crystal; symmetry; functional; result
Sn2ClF5; I4mm, no. 107; SCAN0; "conventional cell volume 351.1 Å³; number of atoms in the cell 16"
NaInSe2 (sodium indium selenide); R-3m, no. 166; r2SCAN+rVV10; conventional cell volume (hexagonal axes, 12 atoms) 283.3 Å³
MoOBr4; I4, no. 79; r2SCAN+rVV10; "conventional cell volume 311.0 Å³; number of atoms in the cell 12"
PtAl5 intermetallic; P-3m1, no. 164; vdW-DF-cx; conventional cell volume (6 atoms) 96.15 Å³